DFT results

formula  space group  method  net magnetisation [μB per formula unit]
La2FeZn2Ge4  I4/mmm  r²SCAN  0.00
CaPoO₃  No. 161  r²SCAN  0.00
LaRh₄Be₆  No. 187  r²SCAN  0.00
BaAl2P2  P63/mmc  r2SCAN+rVV10  0.00